Simulation summary

calcium ferrite-type CaAl₂O₄ by DFT (r2SCAN) → enthalpy of formation -3.29 eV/atom; vs measured: CaAl2O4 (P21/c): formation enthalpy = -3.4369 eV/atom (298 K)
HfZrV₂As₂ (No. 107) by DFT (r2SCAN) → density of electronic states at εF 0.50 per eV per atom
Cu₂MnHfS₄ (No. 121), +2% biaxial strain parallel to (010) by PBEsol+DMFT → maximum long-time d-shell magnetic moment in the paramagnetic phase 4.771 μB, largest instantaneous d-shell magnetic moment 4.796 μB
Ca2Sc3Sn4 (P21/c) by DFT (r2SCAN) → elastic constant C46 -1.5 GPa
CoRh₆Ir (No. 123), recoil-free γ-ray resonance absorption by iridium-193 by DFT (r2SCAN) → isomer shift at Ir nuclei with respect to a metallic Ir absorber 0.82 mm/s
NiAs-type RhBi (No. 194) by vdW-DF → minimum optical phonon frequency ω_min at the Γ point (imaginary modes negative) 93.91 cm^-1
Pm-3m PrCd(110) on F-43m AlSb(110) by r2SCAN+rVV10 → shortest nearest-neighbor distance across the interface 2.79 Å, interfacial dipole -0.745 eV
BaLaFeTaO₆ (No. 82), -0.8% uniaxial deformation along [100] by DFT (PBEsol) → calculated band gap 0.00 eV